PBEsol+DMFT gives the (010) LaCrS3 surface (space group Pnma, orthorhombic) (t_film = 3.8 Å) a largest lasting moment of a d shell in the paramagnet of 2.762 μB and a largest instantaneous moment of a d shell of 3.103 μB.
PBEsol+DMFT predicts that Fe2Pt (space group C2/m, monoclinic) (P = 6 GPa) has a largest lasting moment of a d shell in the paramagnet of 2.395 μB and a largest instantaneous moment of a d shell of 2.690 μB.
PBEsol+DMFT predicts that Pt5Ni4 (space group C2/m, monoclinic) has a largest lasting moment of a d shell in the paramagnet of 0.341 μB, a largest instantaneous moment of a d shell of 1.058 μB and a mass enhancement of the quasiparticles of 1.589.
PBEsol+DMFT gives Ni substituting for Mn in L12 MnPt3 (space group Pm-3m) (1 in 8) a largest lasting moment of a d shell in the paramagnet of 3.892 μB and a largest instantaneous moment of a d shell of 4.006 μB.
PBEsol+DMFT gives RhCuAl3 (space group I4mm, tetragonal) a largest lasting moment of a d shell in the paramagnet of 0.060 μB, a largest instantaneous moment of a d shell of 1.095 μB and a mass enhancement of the quasiparticles of 1.037.
PBEsol+DMFT predicts that Hf4CrC2Te (space group P-6m2) (on the lattice of Hf4AlC2Te) has a largest lasting moment of a d shell in the paramagnet of 3.874 μB and a largest instantaneous moment of a d shell of 4.056 μB.
PBEsol+DMFT predicts that B20 chromium monogermanide (P = 9 GPa) has a largest lasting moment of a d shell in the paramagnet of 0.743 μB, a largest instantaneous moment of a d shell of 2.107 μB and a mass enhancement of the quasiparticles of 1.765.
PBEsol+DMFT predicts that a (10-11)-oriented slab of Fe3AlGe (thickness: approx. 8 Å, indexing: ordered cell) has a largest lasting moment of a d shell in the paramagnet of 1.910 μB and a largest instantaneous moment of a d shell of 2.362 μB.
PBEsol+DMFT gives Sr2FeZnO6 (space group Fm-3m, cubic) (P = 9 GPa) a largest lasting moment of a d shell in the paramagnet of 2.848 μB and a largest instantaneous moment of a d shell of 3.120 μB.
PBEsol+DMFT gives MnCo2Ge (space group Fm-3m) (+0.8% biaxial strain in the (001) plane) a largest lasting moment of a d shell in the paramagnet of 3.408 μB and a largest instantaneous moment of a d shell of 3.587 μB.
PBEsol+DMFT predicts that MnCu3Al2 (space group P4/mmm, tetragonal) (remark: not the ground state) has a largest lasting moment of a d shell in the paramagnet of 3.430 μB and a largest instantaneous moment of a d shell of 3.585 μB.
PBEsol+DMFT predicts that BaPdO3 (space group P6_3mc, hexagonal) (uniaxial [11-20] strain of +2.4%) has a largest lasting moment of a d shell in the paramagnet of 0.027 μB and a largest instantaneous moment of a d shell of 1.109 μB.
PBEsol+DMFT predicts that Cr3Al2B2 (space group Cmmm, orthorhombic) (under biaxial strain of +2% in the (001) plane, other dimensions fixed) (remark: not the ground state) has a largest lasting moment of a d shell in the paramagnet of 2.691 μB and a largest instantaneous moment of a d shell of 3.123 μB.
PBEsol+DMFT predicts that Pb3Sc2Cr2As2O5 (space group I4/mmm) has a largest lasting moment of a d shell in the paramagnet of 3.461 μB and a largest instantaneous moment of a d shell of 3.737 μB.
PBEsol+DMFT predicts that Y3Ru2In (space group P4/mmm, tetragonal) (under biaxial strain of +1% in the (110) plane) has a largest lasting moment of a d shell in the paramagnet of 0.073 μB, a largest instantaneous moment of a d shell of 1.459 μB and a mass enhancement of the quasiparticles of 1.083.
PBEsol+DMFT predicts that the (110) surface of PdNi4 (space group I4/m) (8.0 Å film) has a largest lasting moment of a d shell in the paramagnet of 0.876 μB and a largest instantaneous moment of a d shell of 1.042 μB.